## Al6As5P (P-4m2)
r2SCAN+D3(BJ)-ATM results
unit cell volume: 266.8 Å³
number of atoms in the cell: 12